First-principles data

[r2SCAN + SOC] Mg6Ge2Si [Immm], electron transport (remark: The undoped crystal's own electrons and holes change the coefficient by 10 μV/K or more up to 10¹⁹ per cm³ at 600 K and up to 10¹⁹ at 900 K, and the second set's often at heavier doping and lower temperature too. Those values hang on the gap, and on giving electrons and holes the same relaxation time. r2SCAN usually makes a gap too narrow. HSE06 gives these bands a gap of 0.47 eV): thermoelectric power (TEP) at room temperature with doping of 1e+18 per cubic centimetre = -424 μV/K, thermoelectric power (TEP) at room temperature with doping of 1e+19 per cubic centimetre = -233 μV/K, thermoelectric power (TEP) at room temperature with doping of 1e+20 per cubic centimetre = -86 μV/K, thermoelectric power (TEP) at room temperature with doping of 1e+21 per cubic centimetre = -31 μV/K
[r2SCAN + SOC] LaOS [Cmce], electrons: thermoelectric power (TEP) at room temperature with doping of 1e+18 per cubic centimetre = -694 μV/K, thermoelectric power (TEP) at room temperature with doping of 1e+19 per cubic centimetre = -496 μV/K, thermoelectric power (TEP) at room temperature with doping of 1e+20 per cubic centimetre = -302 μV/K, thermoelectric power (TEP) at room temperature with doping of 1e+21 per cubic centimetre = -128 μV/K
[HSE06 + SOC] HfTiO4 [I41md], p-type conduction: thermoelectric power (TEP) at room temperature with doping of 1e+18 per cubic centimetre = 581 μV/K, thermoelectric power (TEP) at room temperature with doping of 1e+19 per cubic centimetre = 383 μV/K, thermoelectric power (TEP) at room temperature with doping of 1e+20 per cubic centimetre = 194 μV/K, thermoelectric power (TEP) at room temperature with doping of 1e+21 per cubic centimetre = 58 μV/K
[r2SCAN + SOC] Sr2Al2O5 [Ima2], electron transport: thermoelectric power (TEP) at room temperature with doping of 1e+18 per cubic centimetre = -402 μV/K, thermoelectric power (TEP) at room temperature with doping of 1e+19 per cubic centimetre = -212 μV/K, thermoelectric power (TEP) at room temperature with doping of 1e+20 per cubic centimetre = -69 μV/K
[HSE06 + SOC] fibrous red P, electron transport: thermoelectric power (TEP) at room temperature with doping of 1e+18 per cubic centimetre = -614 μV/K, thermoelectric power (TEP) at room temperature with doping of 1e+19 per cubic centimetre = -416 μV/K, thermoelectric power (TEP) at room temperature with doping of 1e+20 per cubic centimetre = -226 μV/K, thermoelectric power (TEP) at room temperature with doping of 1e+21 per cubic centimetre = -59 μV/K
[HSE06 + SOC] RhSbAs [P21/c], p-type conduction: thermoelectric power (TEP) at room temperature with doping of 1e+18 per cubic centimetre = 543 μV/K, thermoelectric power (TEP) at room temperature with doping of 1e+19 per cubic centimetre = 348 μV/K, thermoelectric power (TEP) at room temperature with doping of 1e+20 per cubic centimetre = 173 μV/K, thermoelectric power (TEP) at room temperature with doping of 1e+21 per cubic centimetre = 57 μV/K
[HSE06 + SOC] BaBi2F8 [C2/m], electron transport: thermoelectric power (TEP) at room temperature with doping of 1e+18 per cubic centimetre = -704 μV/K, thermoelectric power (TEP) at room temperature with doping of 1e+19 per cubic centimetre = -506 μV/K, thermoelectric power (TEP) at room temperature with doping of 1e+20 per cubic centimetre = -310 μV/K, thermoelectric power (TEP) at room temperature with doping of 1e+21 per cubic centimetre = -124 μV/K
[r2SCAN + SOC] MgCN2 [R-3m], holes: thermoelectric power (TEP) at room temperature with doping of 1e+18 per cubic centimetre = 646 μV/K, thermoelectric power (TEP) at room temperature with doping of 1e+19 per cubic centimetre = 448 μV/K, thermoelectric power (TEP) at room temperature with doping of 1e+20 per cubic centimetre = 254 μV/K, thermoelectric power (TEP) at room temperature with doping of 1e+21 per cubic centimetre = 92 μV/K